monoclinic TiTlKO₃ [P2₁/m, No. 11]
functional: DFT-r2SCAN
magnetic moment per formula unit: 0.00 μB

tetragonal Ni₃Fe₂V [P4/mmm, No. 123]
functional: optPBE-vdW
remark: another spin order may be lower
magnetic moment: 6.17 μB per formula unit